Simulation summary

## PtAuAl4 (space group P4/mmm)
r²SCAN results
volume of the conventional unit cell (Z = 1): 105.9 Å³

## TiMoN (space group I41md)
GGA-PBEsol results
volume of the conventional unit cell (12 atoms): 141.9 Å³

## Pd6In2Bi (space group P-62m)
r²SCAN results
volume of the conventional unit cell (Z = 1): 157.5 Å³
volume per atom: 17.50 Å³

## gold (space group #229)
optB88-vdW results
volume of the conventional unit cell (2 atoms): 35.86 Å³

## Ta2Mn3Si (tantalum manganese silicide) (space group #194)
r²SCAN results
volume of the conventional unit cell (12 atoms): 161.8 Å³

## Cd3Pb (space group R-3m)
GGA-PBEsol results
volume of the conventional unit cell (hexagonal axes): 286.2 Å³
number of formula units Z: 3

## In2AlN3 (space group P3m1)
GGA-PBE results
volume of the conventional unit cell (Z = 2): 170.5 Å³

## Sc6AsP2Sb3 (space group C2/m)
rev-vdW-DF2 results
volume of the conventional unit cell: 530.5 Å³
number of atoms in the cell: 24

## SnSiC2 (space group #156)
GGA-PBE results
volume of the conventional unit cell (8 atoms): 107.0 Å³

## Ta-Ti-Mo-Pt compound TaTiMoPt (space group #139)
EAM (force field) results
volume of the conventional unit cell (Z = 4): 268.1 Å³

## In2GaAl3P6 (indium gallium aluminum phosphide) (space group #8)
GGA-PBEsol results
volume of the conventional unit cell (Z = 2): 526.7 Å³
volume per atom: 21.95 Å³

## Sr2TiRuO6 (strontium titanium ruthenium oxide) (space group #123)
r²SCAN results
volume of the conventional unit cell (Z = 1): 121.0 Å³

## Cu3Au3As2 (space group Fmmm)
r²SCAN results
volume of the conventional unit cell (32 atoms): 835.6 Å³

## Sc4In2GaN7 (scandium indium gallium nitride) (space group #107)
GGA-PBEsol results
volume of the conventional unit cell (28 atoms): 319.5 Å³

## Pb2OFI (space group #67)
SevenNet-0+D3(BJ) (machine-learned potential) results
volume of the conventional unit cell: 468.5 Å³
number of atoms in the cell: 20
volume per atom: 23.42 Å³

## Ni-Pd compound Ni3Pd (space group #166)
r²SCAN results
volume of the conventional unit cell (hexagonal axes, Z = 9): 425.2 Å³

## Ta4TeS7 (space group #156)
r2SCAN+rVV10 results
volume of the conventional unit cell: 248.5 Å³
number of atoms in the cell: 12

## GaSeH (space group #1)
MACE-MPA-0+D3(BJ) (machine-learned potential) results
remark: doubtful
volume of the conventional unit cell (Z = 2): 121.6 Å³
volume per atom: 20.27 Å³

## indium(III) tungstate (space group #60)
HSE results
volume of the conventional unit cell: 1298 Å³
number of formula units Z: 4

## brookite (titanium(IV) oxide)
PET-OMat-S (machine-learned potential) results
volume of the conventional unit cell (Z = 8): 264.8 Å³

## GeSi9 (space group #160)
GFN1-xTB (tight binding) results
volume of the conventional unit cell (hexagonal axes): 665.5 Å³
number of atoms in the cell: 30

## FeVO4 (space group P21)
r2SCAN+U results
volume of the conventional unit cell (Z = 2): 121.9 Å³

## Al4CO4 (space group Cmc21)
MACE-MPA-0 (machine-learned potential) results
volume of the conventional unit cell: 453.3 Å³
number of atoms in the cell: 36
volume per atom: 12.59 Å³

## Pb16Zr3Ti12TeO48 (space group #107)
r2SCANh results
volume of the conventional unit cell (160 atoms): 2182 Å³